SrRuIr2Ga4 (space group R-3m) was studied in r2SCAN, where its ΔHf equals -0.5 eV atom⁻¹.

Within r2SCAN+rVV10, C6H6BrClKNO3S (space group P21/c) is found to have a ΔHf of -0.4 eV atom⁻¹.